Calculations on tetragonal Ag1 Al5 Se8 in P4̄2m with r2SCAN+rVV10 yield a bulk modulus K of 42 GPa.

With r2SCAN+rVV10, we obtain for triclinic In7 Se20 Ta1 in P1 a bulk modulus K of 15 GPa.

With DFT (r2SCAN), we obtain for tetragonal Al1 O6 Sb1 Zr1 in P4₂nm a bulk modulus K of 216 GPa.

Calculations on tetragonal Al1 In1 Pd2 in P4/mmm with DFT (r2SCAN) yield a bulk modulus K of 146 GPa.

With DFT (r2SCAN), we obtain for tetragonal Ir2 Mg2 Sr1 in I4/mmm a bulk modulus K of 81 GPa.

With DFT (r2SCAN), we obtain for TiNiAu in I4mm a bulk modulus K of 182 GPa.

With DFT (r2SCAN), we obtain for orthorhombic Mg2 Pt1 Sn1 in Cmc2₁ a bulk modulus K of 83 GPa.

Calculations on tetragonal Ga2 Mg1 N4 Sn1 in I4̄2m with PET-OMat-S (machine-learned potential) yield a bulk modulus K of 140 GPa.

Calculations on NaBaZnSb in F-43m with DFT-PBEsol yield a bulk modulus K of 28 GPa.

Calculations on tetragonal Fe3 Ge1 Rh4 in P4/mmm with DFT (r2SCAN) yield a bulk modulus K of 219 GPa.

With DFT (r2SCAN), we obtain for cubic C4 Hf3 Ti1 in Pm3̄m a bulk modulus K of 245 GPa.

With DFT-PBEsol, we obtain for cubic Mg2 Sr1 Y1 in Fm3̄m a bulk modulus K of 31 GPa.

With revPBE+D3, we obtain for monoclinic Ni3 Sn4 in C2/m (remark: D3 may have made this false) a bulk modulus K of 112 GPa.

With vdW-DF3-opt2, we obtain for B2NP in P-4m2 a bulk modulus K of 230 GPa.

Calculations on monoclinic F12 Fe3 Mn1 in C2/c with r2SCAN+U yield a bulk modulus K of 28 GPa.

Calculations on VSe4 in C2/c with r2SCAN+rVV10 yield a bulk modulus K of 22 GPa.

With DFT (r2SCAN), we obtain for tetragonal B1 Cu1 Se2 in P4̄m2 a bulk modulus K of 97 GPa.

Calculations on InGa5N3As3 in P3m1 with PET-MAD-S 1.6 (machine-learned potential) yield a bulk modulus K of 94 GPa.

With DFT (r2SCAN), we obtain for monoclinic Mg1 Sc4 Y5 in P2/m a bulk modulus K of 46 GPa.

With DFT (r2SCAN), we obtain for Cs2MnH9 in P63/mmc a bulk modulus K of 17 GPa.

Calculations on tetragonal As2 Ca1 Y2 in P4/mbm with DFT (r2SCAN) yield a bulk modulus K of 70 GPa.

Calculations on tetragonal Co1 Fe1 Pd6 in P4/mmm with DFT (r2SCAN) yield a bulk modulus K of 182 GPa.

Calculations on cubic Fe1 V3 in Pm3̄n with DFT (r2SCAN) yield a bulk modulus K of 184 GPa.

Calculations on monoclinic F1 O3 V1 Zn1 in C2/m with r2SCAN+rVV10 yield a bulk modulus K of 69 GPa.

With DFT (r2SCAN), we obtain for Mn2FeGe in P4/mmm a bulk modulus K of 108 GPa.

With DFT (r2SCAN), we obtain for SmCo4B4 in P42/n a bulk modulus K of 207 GPa.

With r2SCAN+rVV10, we obtain for K2ZnTe2 in Ibam a bulk modulus K of 21 GPa.

With r2SCAN+rVV10, we obtain for Ba2CaSnTe4 in P2/m a bulk modulus K of 37 GPa.

With DFT (r2SCAN), we obtain for NdFe4B4 in P42/n a bulk modulus K of 158 GPa.

Calculations on tetragonal Ca1 In6 Rh1 in P4/mmm with DFT (r2SCAN) yield a bulk modulus K of 60 GPa.

With DFT (r2SCAN), we obtain for orthorhombic Eu1 Pb2 Pd1 in Cmcm a bulk modulus K of 57 GPa.

With DFT (r2SCAN), we obtain for hexagonal Hf3 In3 Mn2 in P6̄2m a bulk modulus K of 94 GPa.